formula & space group & case & functional & remark & result \\
\hline
KNaZn$_{2}$P$_{2}$ & P-3m1 & - & PET-OMat-S (machine-learned potential) & - & bulk modulus B 38 GPa \\
shandite Rh$_{3}$Sn$_{2}$S$_{2}$ & R-3m & - & r²SCAN+rVV10 & - & average volume per atom 17.5 Å³ per atom \\
Mg$_{2}$ZnO$_{3}$ & I4/mmm & +1% isotropic strain within the (100) plane & PBEsol & - & wavenumber of the lowest-lying optical phonon at the Brillouin zone centre (negative if imaginary) 155.8 1/cm; mean high-frequency relative permittivity 3.875; directionally averaged long-wavelength refractive index 1.968 \\
K2P2S6 & Immm & holes & r²SCAN + spin-orbit coupling & - & 900 K Seebeck coefficient when doped to 1e+18 carriers per cubic centimeter 728 uV/K; 900 K Seebeck coefficient when doped to 1e+19 carriers per cubic centimeter 529 uV/K; 900 K Seebeck coefficient when doped to 1e+20 carriers per cubic centimeter 332 uV/K; 900 K Seebeck coefficient when doped to 1e+21 carriers per cubic centimeter 144 uV/K \\
Nb$_{3}$Al$_{2}$C & P4$_{1}$32 & - & HSE06 & - & calculated electronic gap between occupied and empty levels 0.000 eV \\
ZrFe4Ga & F-43m & - & r2SCAN & - & formation energy from the elements -0.13 eV atom⁻¹ \\
AlS (aluminium monosulfide) & I4/mmm & - & HSE06 & - & density ρ 2.846 g cm⁻³; ⟨d$_{NN}$⟩ 2.332 angstrom; cell length a 3.628 angstrom; lattice parameter c 10.47 angstrom; mean distance d$_{avg}$ of the 6 nearest atoms from the Al site 2.542 angstrom \\
zinc-blende BeS & F-43m & interstitial Li, in the growth that favours it most & r²SCAN with HSE06 band edges & - & defect formation energy E^f for a mid-gap Fermi level 1.10 eV \\
AcPt$_{2}$Pb & Pmma & - & r2SCAN & - & plasma frequency ω$_{p}$ 3.97 eV; Fermi-surface rms average of v$_{F}$ 6.44 ×10⁵ m/s; bulk resistivity × electron mean free path 21.6 ×10⁻¹⁶ Ω m²; lowest Drude plasma frequency 2.59 eV; max. plasma freq. 4.89 eV; electrical resistivity times electron mean free path (ρ·λ) for transport along the best axis 15.5 ×10⁻¹⁶ Ω m² \\
Ta$_{3}$Tl & P4/mmm & external pressure of 3 GPa & HISS & - & calculated band gap 0.00 eV \\
BaCa$_{2}$MgSi$_{2}$O$_{8}$ & P-3 & (01-11) surface plane, outermost layer a half layer of BaCa$_{2}$, subsurface O, from the bulk band edges & r2SCAN & - & surface ionization potential 4.43 eV \\
amorphous HfO$_{2}$-ZrO$_{2}$-Ta$_{2}$O$_{5}$-Al$_{2}$O$_{3}$ (37.8 mol% ZrO$_{2}$, 12.8 mol% Ta$_{2}$O$_{5}$ and 9.1 mol% Al$_{2}$O$_{3}$, balance HfO$_{2}$) & - & - & r²SCAN+rVV10 & a learned potential made the glass & density ρ 7.183 g cm⁻³; modulus of elasticity in tension 126.472 GPa; average cation CN 6.035; avg. bond length 2.054 angstrom; formation energy E$_{f}$ -3.471 eV atom⁻¹ \\
Ba2LaGaS5 & P-1 & - & r²SCAN+rVV10 & - & ΔE$_{hull}$ 12 meV/atom; cohesive energy 5.10 eV atom⁻¹; density ρ 4.33 g cm⁻³ \\
Cs$_{2}$SrPbSb$_{2}$ & Ibam & - & r²SCAN+rVV10 & - & magnitude of C$_{Q}$(Sr) 23.2 MHz; highest-frequency Sr NQR line 3.82 MHz; zz component of the Pb electric-field-gradient tensor in its principal axis system -8.90 ×10²¹ V/m²; EFG asymmetry (Pb) 0.22; zz component of the Sb electric-field-gradient tensor in its principal axis system -17.8 ×10²¹ V/m²; EFG asymmetry (Sb) 0.97 \\
C11H11CaNO7 & P-1, #2 & - & r²SCAN+rVV10 & - & electron effective mass 5.30 mₑ \\
Sc$_{4}$Mg$_{3}$Al & R-3m & - & r2SCAN & - & mean Bader basin volume V$_{Bader}$ of Sc 16.2 Å3; mean Bader basin volume V$_{Bader}$ of Mg 22.4 Å3; mean Bader basin volume V$_{Bader}$ of Al 44.3 Å3 \\
nchwaningite (Mn$_{2}$SiO$_{3}$(OH)$_{2}$·H$_{2}$O) & - & - & HSE06 & - & calculated smallest direct band-gap energy E$_{g}$,dir 4.06 eV \\
Mo$_{2}$FeGaN & P4/mmm & - & r2SCAN & - & imaginary dielectric function ε$_{2}$ (interband only) at 3 eV 16; imaginary dielectric function ε$_{2}$ (interband only) at 5 eV 11 \\
KTcH$_{2}$Br$_{8}$ & P-1 & - & r²SCAN+rVV10 & - & electron m* (∥ a) 1.1 mₑ \\
Cs$_{2}$TaBr$_{6}$ & P-3m1 & (0001) surface plane, 12.5 Å thick layer & WC & - & specific surface energy 0.05 J m-2 \\
NbPd$_{6}$In & P4/mmm & - & r2SCAN & - & real permittivity ε′ at 633 nm 7.9; imaginary part of the dielectric function at 633 nm 41 \\
KIr(HF$_{2}$)F$_{4}$ & P1 & - & r2SCAN & - & mean Bader effective charge Q$_{B}$ of K 0.93 e; mean Bader effective charge Q$_{B}$ of Ir 2.16 e; mean Bader effective charge Q$_{B}$ of H 0.74 e; mean Bader effective charge Q$_{B}$ of F -0.64 e \\
LaIrCuIn$_{5}$ & Imm2 & - & r2SCAN & - & unscreened plasma energy of the conduction electrons 4.18 eV; lowest bare plasma energy over all polarisations 3.57 eV; lowest plasmon energy ħω_pl 12.26 eV; plasmonic quality factor −ε$_{1}$/ε$_{2}$ at 633 nm 0.17; solar absorptivity of the opaque material 38 %; T$_{vis}$ of a 10 nm film 20 % \\
Ti$_{3}$CoRh$_{2}$ & P4/mmm & - & r2SCAN & doubtful: the run may have ended in a false, metastable or unconverged electronic or spin state & cell length a 2.976 angstrom; lattice parameter c 9.683 angstrom; mean interatomic distance between cobalt and its 8 nearest neighbouring atoms 2.588 angstrom \\